Simulation summary

[r2SCAN+rVV10] NaTa2O5 in Cmmm: volume of the unit cell (16 atoms) = 193.3 Å³